Simulation summary

Within r²SCAN+U+rVV10 shifted to the HSE06 gap, CaMnBr4 in C2/m is found to have an optical absorption edge at 1 μm⁻¹ (direct transitions only) of 5.09 eV, a calculated absorption onset energy minus bandgap of 0.42 eV, an optical absorption edge at 10 μm⁻¹ (direct transitions only) of 5.70 eV, a direct contribution to the absorption coefficient at 589 nm of 0.00 per μm and a photovoltaic efficiency limit of a 0.5 μm film from direct optical transitions of 0.0 %.

Br6 Ga1 Na1 Pb2 in R3 was studied in r²SCAN+rVV10 shifted to the HSE06 gap, where its optical absorption edge at 1 μm⁻¹ (direct transitions only) equals 3.41 eV, its calculated absorption onset energy minus bandgap equals 0.24 eV, its optical absorption edge at 10 μm⁻¹ (direct transitions only) equals 3.57 eV, its direct contribution to the absorption coefficient at 589 nm equals 0.00 per μm and its photovoltaic efficiency limit of a 0.5 μm film from direct optical transitions equals 1.5 %.

Within r²SCAN+U+rVV10 shifted to the HSE06 gap, Cl5 Co1 Hg1 K1 in C2/c is found to have an optical absorption edge at 1 μm⁻¹ (direct transitions only) of 3.58 eV, a calculated absorption onset energy minus bandgap of 0.43 eV, an optical absorption edge at 10 μm⁻¹ (direct transitions only) of 3.92 eV, a direct contribution to the absorption coefficient at 589 nm of 0.00 per μm and a photovoltaic efficiency limit of a 0.5 μm film from direct optical transitions of 1.0 %.

BaP6N12H4 in Fmm2 was studied in r²SCAN shifted to the HSE06 gap, where its optical absorption edge at 1 μm⁻¹ (direct transitions only) equals 6.14 eV, its calculated absorption onset energy minus bandgap equals 0.37 eV, its optical absorption edge at 10 μm⁻¹ (direct transitions only) equals 6.59 eV, its direct contribution to the absorption coefficient at 589 nm equals 0.00 per μm and its photovoltaic efficiency limit of a 0.5 μm film from direct optical transitions equals 0.0 %.

Br4 K1 Pu1 in C2/m was studied in r²SCAN+rVV10 shifted to the HSE06 gap, where its optical absorption edge at 1 μm⁻¹ (direct transitions only) equals 3.37 eV, its calculated absorption onset energy minus bandgap equals 0.33 eV, its optical absorption edge at 10 μm⁻¹ (direct transitions only) equals 5.31 eV, its direct contribution to the absorption coefficient at 589 nm equals 0.00 per μm and its photovoltaic efficiency limit of a 0.5 μm film from direct optical transitions equals 0.9 %.

Within r²SCAN shifted to the HSE06 gap with spin–orbit coupling, B5 Bi3 O12 in Pnma is found to have an optical absorption edge at 1 μm⁻¹ (direct transitions only) of 4.42 eV, a calculated absorption onset energy minus bandgap of 0.16 eV, an optical absorption edge at 10 μm⁻¹ (direct transitions only) of 4.85 eV, a direct contribution to the absorption coefficient at 589 nm of 0.00 per μm and a photovoltaic efficiency limit of a 0.5 μm film from direct optical transitions of 0.0 %.

Within r²SCAN shifted to the HSE06 gap, Bi1 Ca2 Nd1 O6 in R3 (remark: 4f levels left out) is found to have an optical absorption edge at 1 μm⁻¹ (direct transitions only) of 3.90 eV, a calculated absorption onset energy minus bandgap of 0.23 eV, an optical absorption edge at 10 μm⁻¹ (direct transitions only) of 4.00 eV, a direct contribution to the absorption coefficient at 589 nm of 0.00 per μm and a photovoltaic efficiency limit of a 0.5 μm film from direct optical transitions of 0.1 %.

Within r²SCAN+rVV10 shifted to the HSE06 gap, C18H20Ag2N8 in P-1 is found to have an optical absorption edge at 1 μm⁻¹ (direct transitions only) of 3.98 eV, a calculated absorption onset energy minus bandgap of 0.23 eV, an optical absorption edge at 10 μm⁻¹ (direct transitions only) of 4.64 eV, a direct contribution to the absorption coefficient at 589 nm of 0.00 per μm and a photovoltaic efficiency limit of a 0.5 μm film from direct optical transitions of 0.1 %.

Ag1 Li1 N2 O6 in C2/c was studied in r²SCAN shifted to the HSE06 gap, where its optical absorption edge at 1 μm⁻¹ (direct transitions only) equals 3.94 eV, its calculated absorption onset energy minus bandgap equals 0.39 eV, its optical absorption edge at 10 μm⁻¹ (direct transitions only) equals 4.35 eV, its direct contribution to the absorption coefficient at 589 nm equals 0.00 per μm and its photovoltaic efficiency limit of a 0.5 μm film from direct optical transitions equals 0.1 %.

Within r²SCAN shifted to the HSE06 gap, Cu1 Li5 O8 P2 in Pm is found to have an optical absorption edge at 1 μm⁻¹ (direct transitions only) of 4.95 eV, a calculated absorption onset energy minus bandgap of 0.78 eV, an optical absorption edge at 10 μm⁻¹ (direct transitions only) of 7.07 eV, a direct contribution to the absorption coefficient at 589 nm of 0.00 per μm and a photovoltaic efficiency limit of a 0.5 μm film from direct optical transitions of 0.0 %.